* SrSb2F12 [P-1]: r2SCAN+rVV10 second-order elastic constant C44 22.1 GPa, second-order elastic constant C55 15.8 GPa, second-order elastic constant C66 19.2 GPa, second-order elastic constant C14 -5.3 GPa, second-order elastic constant C15 5.3 GPa, second-order elastic constant C16 -3.5 GPa
* AgCuIn2S4 [I-4]: r²SCAN second-order elastic constant C11 80.9 GPa, second-order elastic constant C12 57.7 GPa, second-order elastic constant C13 59.0 GPa, second-order elastic constant C33 85.0 GPa, second-order elastic constant C44 28.5 GPa, second-order elastic constant C66 30.1 GPa